DFT results

MACE-MPA-0 (machine-learned potential) gives IrNb<sub>3</sub> (#223) ((001) in-plane biaxial strain of +1%) a softest optical mode frequency at q = 0 (negative if unstable) of 68.86 cm⁻¹. DFT (PBEsol) predicts that Ti5Te (C2/m) (on the lattice of Zr5Te) has a softest optical mode frequency at q = 0 (negative if unstable) of 54.28 cm⁻¹. r2SCAN meta-GGA gives Pb<sub>2</sub>SeTe (#166) ((0001) in-plane biaxial strain of +1.5%) a softest optical mode frequency at q = 0 (negative if unstable) of -29.02 cm⁻¹. MACE-MPA-0 (machine-learned potential) predicts that Sr3PdAs4 (Immm) (+2.4% biaxial strain in the (001) plane, other dimensions held) has a softest optical mode frequency at q = 0 (negative if unstable) of 59.67 cm⁻¹. MACE-MPA-0 (machine-learned potential) predicts that Ta<sub>2</sub>PbBa<sub>3</sub>O<sub>9</sub> (#164) has a softest optical mode frequency at q = 0 (negative if unstable) of -101.1 cm⁻¹. PET-OMat-S (machine-learned potential) gives Ni<sub>7</sub>Ge (#225) ((001) in-plane biaxial strain of +2.4%) a softest optical mode frequency at q = 0 (negative if unstable) of 94.72 cm⁻¹. SevenNet-l3i5 (machine-learned potential) gives Tl<sub>3</sub>TeBr (#12) ((100) in-plane biaxial strain of -1.5%) a softest optical mode frequency at q = 0 (negative if unstable) of 16.26 cm⁻¹. r2SCAN meta-GGA gives Ir<sub>6</sub>CoFe<sub>2</sub> (#162) ((0001) in-plane biaxial strain of +3%) a softest optical mode frequency at q = 0 (negative if unstable) of 51.63 cm⁻¹. DFT (PBEsol) gives PNbO<sub>4</sub> (#63) a softest optical mode frequency at q = 0 (negative if unstable) of -138.7 cm⁻¹, an average electronic part of the relative permittivity of 4.533 and a direction-averaged n(0) of 2.129. DFT-LDA predicts that ZrPb2S5Se (P3m1) has a softest optical mode frequency at q = 0 (negative if unstable) of 19.47 cm⁻¹. rVV10 predicts that TiZr<sub>3</sub>S<sub>8</sub> (#166) has a softest optical mode frequency at q = 0 (negative if unstable) of 14.16 cm⁻¹. r2SCAN+D3(BJ)-ATM predicts that KP<sub>3</sub> (#140) (at the lattice parameters of RbP<sub>3</sub>) has a softest optical mode frequency at q = 0 (negative if unstable) of 31.93 cm⁻¹, an average electronic part of the relative permittivity of 4.782 and a direction-averaged n(0) of 2.187. r2SCAN meta-GGA predicts that TaB<sub>2</sub> (tantalum diboride) (#194) has a softest optical mode frequency at q = 0 (negative if unstable) of 93.16 cm⁻¹. r2SCAN meta-GGA gives wurtzite aluminum phosphide a softest optical mode frequency at q = 0 (negative if unstable) of 112.0 cm⁻¹, a κ<sub>l</sub>,avg (300 K) of 98.60 W/(m K), an in-plane (⊥ c) lattice thermal conductivity at 300 K of 101.5 W/(m K), a lattice thermal conductivity in the c direction at 300 K of 92.88 W/(m K) and an average κ<sub>L</sub> at 300 K (isotopically pure) of 98.60 W/(m K). As measured, AlP (cubic, F-43m) has a thermal conductivity of 92 W/(m K). As measured, AlP (sphalerite, F-43m) has a thermal conductivity of 92 W/(m K) (300 K). As measured, AlP (zincblende, F-43m) has a thermal conductivity of 0.9 W/(cm K). HSE12s predicts that Al<sub>2</sub>Rh<sub>3</sub>Mo (#123) has a softest optical mode frequency at q = 0 (negative if unstable) of 120.0 cm⁻¹. rVV10 predicts that TiSnTe4 (P3m1) (on the lattice of ZrSnTe4) has a softest optical mode frequency at q = 0 (negative if unstable) of 10.44 cm⁻¹.